Calculated properties

DFT (r2SCAN) run on Al5Co2Hf (I4/mmm) finished: Co local moment = 0.26 μB
r2SCAN+rVV10 run on C28H24CoN18 (P-1) finished: V_zz(Co) = 11.5 ×10²¹ V/m², electric field gradient asymmetry η at the cobalt nucleus = 0.54, Co NQCC (absolute value) = 117 MHz, highest-frequency Co NQR line = 24.4 MHz
DFT (r2SCAN) run on NbV2Ga (P4/mmm) (remark: The state that began with all its spins parallel has lost its moments, and lies 107 meV per spin above this order in r2SCAN, which is far less than parallel spins do in the model. So its spins don't follow the model, and none of these values can be relied on) finished: Néel point = 1830 K, T_MF = 2280 K, asymptotic Curie temperature = -1280 K, width of the magnon spectrum = 791 meV, maximum magnon propagation speed = 200 km s⁻¹
r2SCAN+rVV10 run on La2Mg2Sb3 (C2/m) finished: bulk modulus (K) = 51.2 GPa